Calculations on Sc₈N₅ [R3̄m] with r2SCAN with the coupling to phonons yield a γ (r2SCAN, with SOC correction if any) of 19.96 mJ/(mol K²).